Calculated properties

Compound & Space group & Case & Functional & Remark & Zero-phonon line for electron capture in charge state -2 [eV] & Structural relaxation energy after a defect of charge -2 captures an electron [eV] & Mean phonon energy Eph for capture of an electron by the -2 charge state [meV] & Lower-bound Huang-Rhys factor for capture of an electron by the defect with charge -2 & Classical electron capture barrier for charge state -2 [eV] \\
\hline
tetragonal ErBi₂O₄Cl & P4/mmm & erbium monovacancy & r²SCAN with HSE06 band edges & further charges may be stable & 1.33 & 1.00 & 39 & 25.6 & 0.03 \\